Calculated properties

orthorhombic Cu₂CoO₃ in Pmmn, 300 K by r²SCAN+U → median speed (heat carriers along the best direction) 2.7 km/s, median lifetime (heat carriers along the best direction) 6.6 ps
orthorhombic Al₂Se₂S in Imm2, 300 K by r²SCAN+rVV10 → median speed (heat carriers along the worst direction) 1.6 km/s, median lifetime (heat carriers along the worst direction) 31 ps
CrWO4 in Cmmm, at 300 K by r²SCAN+U → median speed (heat carriers along the best direction) 3.5 km/s, median lifetime (heat carriers along the best direction) 14 ps
rhombohedral InGeSe in R3̄m, 600 K by r²SCAN+rVV10 → median speed (heat carriers along the best direction) 1.5 km/s, median lifetime (heat carriers along the best direction) 22 ps
CdSbS2Br in C2/m, at 300 K by r²SCAN+rVV10 → median speed (heat carriers along the best direction) 1.4 km/s, median lifetime (heat carriers along the best direction) 3.6 ps
orthorhombic CsYCdTe₃ in Cmcm, 300 K by r²SCAN+rVV10 → median speed (heat carriers along the best direction) 1.1 km/s, median lifetime (heat carriers along the best direction) 11 ps
tetragonal lanthanum oxybromide (LaOBr) in P4/nmm, 600 K by DFT-r2SCAN → median speed (heat carriers along the worst direction) 1.1 km/s, median lifetime (heat carriers along the worst direction) 3.9 ps
monoclinic zirconium tritelluride (ZrTe₃) in P2₁/m, 600 K by r²SCAN+rVV10 → median speed (heat carriers along the best direction) 1.6 km/s, median lifetime (heat carriers along the best direction) 8.6 ps